Calculated properties

| Compound | Symmetry | Functional | Calculated minimum direct band gap [eV] |
|---|---|---|---|
| hexagonal CsZnAs | P6_3/mmc | r2SCAN+rVV10 | 0.81 |